r2SCAN+rVV10 predicts that the 57Fe Mössbauer resonance in triclinic C$_{25}$H$_{30}$Cl$_{2}$FeN$_{6}$O$_{8}$ (P1) has a δ$_{IS}$ (Fe, rel. to α-Fe) of 0.27 mm/s, a Fe Mössbauer ΔE$_{Q}$ of 0.36 mm/s, an electric field gradient V$_{zz}$ at Fe of 1.94 ×10²¹ V/m² and a Fe quadrupolar asymmetry parameter η$_{Q}$ of 0.83.